Q: What does HSE06 give for Ca2BiBr in R-3m, #166?
A: The calculated band gap Eg is 1.15 eV.

Q: What does r2SCAN+rVV10 shifted to the HSE06 gap give for C6H8N2O4S in P2_1/m, #11?
A: The long-wavelength index of refraction is 1.69, the electronic part of the relative permittivity (εel) is 2.87, the optical constant n at 589 nm is 1.73, the long-wavelength birefringence is 0.328, the double refraction for 589 nm light is 0.362 and the Vd is 31.

Q: What does r2SCAN+rVV10 give for InSnSe in P-3m1, #164?
A: The average volume per atom is 31.5 Å³ per atom.

Q: What does r2SCAN+rVV10 with HSE06 band edges give for I41md TaAs(001) on P3121 GeO2(10-11) (remark: this method failed a lab check: a barrier's change between two metals on one substrate)?
A: The barrier height ΦBn is 0.27 eV and the barrier height ΦBp is 5.17 eV.